S$_6$SnSr$_5$ [C2/m, No. 12] by DFT (r2SCAN) => calculated bandgap energy 2.41 eV
zinc blende boron nitride, H interstitial adjacent to a H interstitial by hybrid DFT (HSE06) => (0/2+) level relative to the valence band maximum 1.94 eV, (0/2+) level's depth below the conduction band minimum 3.85 eV